Calculations on p-type carriers in KErO2 [R-3m] with r²SCAN+SOC yield a (PF/τ)_max (300 K) of 25 ×10¹⁰ W/(m K² s), a (PF/τ)_max (600 K) of 44 ×10¹⁰ W/(m K² s) and a (PF/τ)_max (900 K) of 53 ×10¹⁰ W/(m K² s).